Computed values

## amorphous Zn–Hf–O (33.3 at.% Zn, 11.1 at.% Hf and 55.6 at.% O)
r²SCAN+rVV10 results
remark: a learned potential made the glass
density d: 6.88 g/cm3

## NaMoO2 (R-3m)
r²SCAN+U results
ρ_calc: 5.35 g/cm3

## Pt2BiS (P4/nmm)
r2SCAN results
ρ_calc: 13.18 g/cm3
ΔE vs. competing phases: 312 meV/atom
atomization energy per atom: 4.25 eV atom⁻¹
total density of states (TDOS) at EF: 0.46 per eV per atom

## Li2Ni(CO3)2 (P2_1/c)
r2SCAN results
ρ_calc: 2.95 g/cm3
ΔE vs. competing phases: 51 meV/atom
atomization energy per atom: 5.34 eV atom⁻¹

## Ca2BeSi3 (P6/mmm)
r2SCAN results
ρ_calc: 2.45 g/cm3
ΔE vs. competing phases: 7 meV/atom
atomization energy per atom: 4.13 eV atom⁻¹
total density of states (TDOS) at EF: 0.29 per eV per atom

## Rb2CsYF6 (Fm-3m)
HSE06 results
ρ_calc: 3.453 g/cm3
mean nearest-neighbour distance: 2.496 angstrom
cell parameter a: 9.915 angstrom
⟨d⟩ from the Cs site to its 6 NNs: 2.797 angstrom

## MgZrN2 (I4_1/amd)
rev-vdW-DF2 results
ρ_calc: 5.21 g/cm3
ΔE vs. competing phases: -86 meV/atom

## amorphous La–Hf–Zr–O (26 at.% La, 9.8 at.% Hf, 1.9 at.% Zr and 62.3 at.% O)
r²SCAN+rVV10 results
remark: a learned potential made the glass
density d: 6.96 g/cm3

## LaTaC2 (Pnma)
r2SCAN results
ρ_calc: 9.11 g/cm3
ΔE vs. competing phases: 48 meV/atom
atomization energy per atom: 7.22 eV atom⁻¹
total density of states (TDOS) at EF: 0.16 per eV per atom

## LuPtSn (P-62m)
PBEsol results
ρ_calc: 13.28 g/cm3
total density of states (TDOS) at EF: 0.33 per eV per atom

## AgRhS2 (R-3m)
r2SCAN results
ρ_calc: 5.91 g/cm3
ΔE vs. competing phases: -27 meV/atom
atomization energy per atom: 4.02 eV atom⁻¹

## Ti(NO3)4 (titanium nitrate) (P2_1/c)
r²SCAN+rVV10 results
ρ_calc: 2.37 g/cm3
ΔE vs. competing phases: -38 meV/atom
atomization energy per atom: 4.24 eV atom⁻¹
measured: density = 2.16 g/cm³

## Fe3B4 (Immm)
r2SCAN results
ρ_calc: 6.47 g/cm3
ΔE vs. competing phases: 71 meV/atom
atomization energy per atom: 5.68 eV atom⁻¹
total density of states (TDOS) at EF: 0.26 per eV per atom

## CuSe (copper monoselenide) (P-3m1)
r²SCAN+rVV10 results
ρ_calc: 6.10 g/cm3
atomization energy per atom: 3.61 eV atom⁻¹
total density of states (TDOS) at EF: 0.511 per eV per atom
measured: CuSe (P63/mmc): cohesive energy = 603 kJ/mol (heats of formation); CuSe (klockmannite, P63/mmc): density = 6.128 g/cm³ (298 K, X-ray cell volume)

## Ge8Te7Se (R3m)
r²SCAN+rVV10 results
ρ_calc: 6.02 g/cm3
ΔE vs. competing phases: 37 meV/atom
atomization energy per atom: 3.35 eV atom⁻¹

## amorphous Si–Al–Sr–O (26 at.% Si, 5.3 at.% Al, 4.3 at.% Sr and 64.3 at.% O)
r²SCAN+rVV10 results
remark: a learned potential made the glass
density d: 2.71 g/cm3